Computed values

| Formula | Symmetry | Case | Method | Remark | Result |
|---|---|---|---|---|---|
| amorphous Ta35Ti7Te58 oxide | - | - | r²SCAN+rVV10 | a learned potential made the glass | ion-clamped dielectric constant 4.51; static dielectric constant ε0 22.3 |
| triclinic Y2SiO4(CO3) | P-1 | T = 300 K | r2SCAN meta-GGA | - | κL along a in a single 100 nm grain 3.8 W/m·K; intragranular κ_lat along the b axis (grain size 100 nm) 3.4 W/m·K; κL along c in a single 100 nm grain 3.0 W/m·K |
| triclinic C16H15 | P-1 | - | r²SCAN+rVV10 | - | average Bader charge of C -0.02 e; average Bader charge of H 0.02 e |
| monoclinic La2SiO5 | P21/c | La self-interstitial | HSE06 hybrid DFT | - | (-2/0) level relative to the valence band maximum 5.50 eV; (-2/0) level's depth below the conduction band minimum 0.74 eV |
| monoclinic Ba6BiSb2At3 | C2/m | - | r²SCAN+rVV10 | - | Bi-site Vzz 11.2 ×10²¹ V/m²; ηQ(Bi) 0.09; Bi quadrupolar coupling magnitude 114 MHz; position of the highest-frequency peak in the bismuth NQR spectrum 19.0 MHz; Sb-site Vzz 4.77 ×10²¹ V/m²; ηQ(Sb) 0.06 |
| monoclinic Ti5NbC5 | C2/m | (010) facet, Ti5NbC5 termination above Ti5NbC5 | r2SCAN meta-GGA | - | specific surface energy 1.74 J m-2 |
| triclinic Ca4Fe9O17 | P1 | - | r²SCAN+U+rVV10 | - | volume per atom 11.7 Å^3/atom |
| Tm2Mo2O7 | P1 | - | r²SCAN+U | 4f moments left out | net magnetization 0.00 μ_B/atom |
| WAg8 | I4/mmm | - | optB88-vdW | - | density of states N(E) averaged over approximately EF ± 0.2 eV 0.513 states/eV per atom |
| tetragonal ZrRu4Sn3 | I4/mmm | - | r2SCAN meta-GGA | - | average Bader charge of Zr 1.62 e; average Bader charge of Ru -0.82 e; average Bader charge of Sn 0.55 e |
| cubic Pd7Ag | Fm-3m | - | BEEF-vdW | - | Poisson's ratio (Hill) 0.366; longitudinal sound velocity vl (polycrystalline) 4.130 km s⁻¹; polycrystalline transverse sound velocity 1.900 km s⁻¹; Debye temperature ΘD from the average sound velocity 252.6 K |
| Mg4Be16Se17S3 | P-4m2 | - | r²SCAN+rVV10 | - | formation energy -1.05 eV atom⁻¹ |
| AgFeP2O7 | P21/c | - | r²SCAN + spin-orbit coupling | - | magnetic anisotropy energy density 0.047 MJ/m³ |
| X2-Y2SiO5 | C2/c | substitutional Cl impurity at the O site, 8f site at (0.09, 0.5, 0.14), most favorable growth conditions for the defect | r²SCAN with HSE06 band edges | - | E_form (EF at midgap) 1.73 eV |
| Sc3Pd2In | P4/mmm | - | r2SCAN meta-GGA | - | spectral width of the indefinite-permittivity range 0.00 eV; mean imaginary part of the interband dielectric function from 800 to 2500 nm 21 |
| tetragonal Ca4Sb2O(001) on a tetragonal SnO2(100) substrate, lattice match 2 | - | - | r²SCAN+rVV10 | - | work of separation (WoS) 1.43 J m-2; minimum distance across the interface d_min 2.13 Å; interface dipole barrier -2.48 eV |
| zinc-blende GeSi | - | substitutional Hf impurity at the Si site | r²SCAN with HSE06 band edges | - | (0/+1) level relative to the valence band maximum 0.15 eV; (0/+1) level's depth below the conduction band minimum 0.94 eV |
| RbKMg2P2 | P4mm | - | r²SCAN+rVV10 shifted to the HSE06 gap | - | long-wavelength index of refraction 2.41; high-frequency dielectric constant 5.81; 589 nm refractive index 2.65; double refraction at long wavelengths 0.027; birefringence at a wavelength of 589 nm 0.049; photon energy hν at the 1 per micron onset of direct absorption 2.54 eV |
| orthorhombic BaPtBiSb | Cmcm | - | r²SCAN+rVV10 | - | maximum ρλ over the transport axes 53.2 ×10⁻¹⁶ Ω m² |
| orthorhombic Mg6RhPd5 | Cmmm | - | r2SCAN meta-GGA | - | ε2 at 3 eV excluding the intraband (Drude) term 7.0; ε2 at 5 eV excluding the intraband (Drude) term 4.3 |
| monoclinic Mn4As3 | C2/m | - | HISS | not the ground state | density of states N(E) averaged over approximately EF ± 0.4 eV 0.330 states/eV per atom; spin polarisation of the electronic states near the Fermi level -14.27 %; largest atomic spin magnetic moment 3.954 μ_B |
| chalcopyrite GaAlP2 | - | - | r²SCAN + spin-orbit coupling | - | intrinsic carrier density at 900 K 9.3e+14 per cm³ |
| Rb2Na(CO3)2 | R-3m | - | HSE06 hybrid DFT | - | highest O on-site moment magnitude within atom-centered spheres 0.11 μ_B |
| crystalline Mo3ZrN4 on amorphous ZrO2 with 7 O/nm² between them | - | - | r2SCAN meta-GGA | a learned potential made the glass | Φm,vac (separated metal slab) 4.642 eV |
| cubic LuRu | Pm-3m | - | r2SCAN meta-GGA | - | elastic constant C11 240 GPa; elastic constant C12 84.3 GPa; elastic constant C44 45.7 GPa |
| orthorhombic Cr2PdAu8 | Immm | - | r2SCAN meta-GGA | - | Pd–Au nearest-neighbor distance 2.71 Å; Cr–Au nearest-neighbor distance 2.73 Å; distance between nearest gold atoms 2.84 Å |
| amorphous 64.5TiO2-29Bi2O3-6.5GeO2 (mol%) | - | - | r²SCAN+rVV10 | a learned potential made the glass; this method failed its lab check; its conductivities tend to be low | diffuson thermal conductivity (Allen-Feldman) at room temperature 0.735 W/m·K; 300 K thermal diffusivity 0.315 mm²/s |
| orthorhombic Ca4Cu3Si | Pmm2 | - | r2SCAN meta-GGA | - | 450 nm reflectance 42 %; 550 nm reflectance 52 %; 633 nm reflectance 53 %; 650 nm reflectance 55 % |
| trigonal Pb3P2Se6 | P-3 | -2% uniaxial strain parallel to [1-100] | HSE06 hybrid DFT | - | theoretical energy gap 1.28 eV |
| orthorhombic CaGa2O4 | Pna21 | (110) facet, half a layer of O termination above 2 O and Ga, from the bulk band edges | HSE06 hybrid DFT | - | surface ionization energy 7.78 eV |
| orthorhombic LiInSeS | I212121 | - | HSE06 hybrid DFT | - | theoretical energy gap 2.91 eV |
| cubic Ba4Al6O12S | I-43m | - | MACE-MPA-0 (machine-learned potential) | - | longitudinal sound velocity vl (polycrystalline) 5.725 km s⁻¹; polycrystalline transverse sound velocity 3.125 km s⁻¹; Debye temperature ΘD from the average sound velocity 386.6 K |